Formula, Space group, Method, Remark, Result
CsMnH3, R-3m, r²SCAN+rVV10, -, unit cell volume (hexagonal axes) 503.1 Å³; number of formula units Z 6; volume per atom 16.77 Å³
La2PtSiO6, R-3, PBEsol, -, unit cell volume (hexagonal axes) 359.2 Å³; number of formula units Z 3; volume per atom 11.97 Å³
CoPtNi6Si8, Pm, GFN1-xTB (tight binding), doubtful: it relaxed to a cell whose proportions differ from the given one's by over 8%, conventional cell volume 222.5 Å³; number of atoms in the cell 16; volume per atom 13.91 Å³
CsSrH2F, P4/mmm, CHGNet 0.3.0 (machine-learned potential), -, cell volume V 116.1 Å³; number of formula units Z 1
TiGeSi, Pmc2_1, PET-OMAD-S (machine-learned potential), -, unit cell volume 180.5 Å³; number of formula units Z 4; volume per atom 15.04 Å³
Zr3C2Si, P63/mmc, r²SCAN+SOC, -, unit cell volume (12 atoms) 182.6 Å³; volume per atom 15.21 Å³
cesium germanium iodide (CsGeI3), P4/mbm, PBE, -, unit cell volume (Z = 2) 433.0 Å³
MgZr2N, R3m, PET-OMat-S (machine-learned potential), -, conventional cell volume (hexagonal axes) 218.8 Å³; number of formula units Z 3; volume per atom 18.24 Å³
CsTl4I5, R-3m, PBE, -, unit cell volume (hexagonal axes) 1438 Å³; number of atoms in the cell 30; volume per atom 47.94 Å³
CaZrGeO5, P-1, LDA, -, cell volume V (16 atoms) 204.1 Å³
In3Al2N2P3, R3m, r2SCAN, -, volume of the unit cell (hexagonal axes) 578.1 Å³; number of formula units Z 3; volume per atom 19.27 Å³
NiB31N32, C2, r²SCAN+rVV10, -, cell volume V (Z = 2) 1155 Å³
Nb2PbC, P6_3/mmc, HSE06, -, conventional cell volume (Z = 2) 130.2 Å³
CuNi2O3, C2/m, PBEsol, -, cell volume (Z = 4) 213.6 Å³
K4BeTe3O12, R-3m, r2SCAN, -, volume of the conventional unit cell (hexagonal axes) 824.4 Å³; number of formula units Z 3
Cd3SbI3, Amm2, r²SCAN+rVV10, -, conventional cell volume (Z = 2) 562.4 Å³